Simulation summary

r²SCAN+rVV10 run on K4Y3SbSe8 in R-3m, at 600 K finished: heat-carrier mean free path (median) = 7.1 nm, median heat-carrier speed = 2.0 km s⁻¹, τ_median of heat-conducting phonons = 3.6 ps
r²SCAN+rVV10 run on Sc2CrH6 in Fm-3m finished: electron effective mass = 0.60 m0
r²SCAN+rVV10 run on I4/mmm Ba2SnO4(001) on Pa-3 RuS2(100) finished: separation work = 0.55 J/m^2, shortest interatomic distance across the interface = 3.23 Å, interface dipole barrier = -1.02 eV
r2SCAN run on Rb2KTlI4 in P2/m finished: lowest optical-branch frequency at the BZ center (negative for an imaginary mode) = 23.42 cm⁻¹